Calculated properties

* Gd3 Lu13 O24 [C2]: r²SCAN magnetic moment per atom 0.17 μ_B/atom
* Br2 Cl4 Rb2 Ru1 [I4/mmm], (100) face, 7.1 Å thick: HSE magnetic moment per atom 0.22 μ_B/atom
* Al1 Ge2 Ni1 [Cmmm]: r²SCAN magnetic moment per atom 0.00 μ_B/atom
* Nb1 Si1 [Pnma]: r²SCAN magnetic moment per atom 0.00 μ_B/atom
* Br6 Na2 Ru1 [R-3]: optB88-vdW magnetic moment per atom 0.22 μ_B/atom
* Cu3Au-type PtNi₃, (110) in-plane biaxial strain of +2%: AM05 magnetic moment per atom 0.58 μ_B/atom; vs observed: unstrained PtNi3 (Cu3Au type (L1_2), ordered, Pm-3m): saturation moment per atom = 0.38 μB (annealed, ordered; extrapolated to 0 K)
* Zr3As2, (001) film, about 10 Å thick, with Ti for the outermost Zr: HSEsol magnetic moment per atom 0.18 μ_B/atom
* CaFe4Ga8 [I4/mmm]: r²SCAN magnetic moment per atom 0.68 μ_B/atom
* Al3 Fe2 Rh1 [C2/m]: r²SCAN magnetic moment per atom 0.00 μ_B/atom
* O2 Rb1 [Immm]: HSE06+D3 (remark: the magnetic order is undecided) magnetic moment per atom 0.00 μ_B/atom
* Co4 Pd1 Pt1 [P2/m], using the MnCo₄Pd cell parameters: GGA-PBEsol magnetic moment per atom 1.21 μ_B/atom
* N3 Tb4 Y1 [R3m]: r²SCAN (remark: 4f moments left out) magnetic moment per atom 0.00 μ_B/atom
* O20 Sn7 Ti3 [Cmmm]: r2SCANh magnetic moment per atom 0.00 μ_B/atom
* Gd1 In2 O4 [P2₁/m]: r²SCAN (remark: the magnetic order is undecided) magnetic moment per atom 0.20 μ_B/atom
* CuNi2F6 [P42/mnm]: r2SCAN+U magnetic moment per atom 0.00 μ_B/atom
* Ba1 Cu3 O4 [Cmmm]: r²SCAN magnetic moment per atom 0.00 μ_B/atom
* Bi1 O6 Y3 [R-3m]: r2SCAN+rVV10 magnetic moment per atom 0.00 μ_B/atom
* Cu3 Ge4 Na2 O12 [P-1]: r²SCAN magnetic moment per atom 0.05 μ_B/atom
* Gd1 Ni1 [Cmcm]: r2SCAN0 (remark: in its own antiferromagnetic order) magnetic moment per atom 0.00 μ_B/atom; vs observed: saturation moment per atom = 3.7 μB (bulk magnetization)
* La2ZrO5 [C2/m]: r²SCAN magnetic moment per atom 0.00 μ_B/atom
* Co1 P1 [Pnma]: PBE+D3 magnetic moment per atom 0.00 μ_B/atom
* Ni2 Pd1 Ti3 [P4/mmm]: r²SCAN magnetic moment per atom 0.00 μ_B/atom
* Fe5 Rh1 [Cmmm]: r²SCAN magnetic moment per atom 2.48 μ_B/atom
* Fe1 P1 Ta1 [Pnma]: r2SCAN+rVV10 magnetic moment per atom 0.00 μ_B/atom
* Cl6 Na2 Tl1 V1 [P1]: r2SCAN+U+rVV10 magnetic moment per atom 0.20 μ_B/atom
* Ge1 Li2 O5 V1 [P4/nmm]: r2SCAN+U magnetic moment per atom 0.00 μ_B/atom
* F6 Hg1 Rb2 [Fm-3m]: r²SCAN magnetic moment per atom 0.00 μ_B/atom
* Ru2 Te2 Y5 [Cmcm]: r2SCAN+rVV10 magnetic moment per atom 0.00 μ_B/atom
* Cu1 Ga1 Mn1 [P6₃/mmc], (10-10) face, 10.6 Å thick: r²SCAN magnetic moment per atom 1.24 μ_B/atom
* CoV [Pm-3m]: HSE magnetic moment per atom 1.01 μ_B/atom
* Fe2 P1 Si1 Y1 [I4mm]: r²SCAN magnetic moment per atom 0.00 μ_B/atom
* Ba3NiSb2O9 [P63mc]: BLYP (remark: in its own antiferromagnetic order) magnetic moment per atom 0.00 μ_B/atom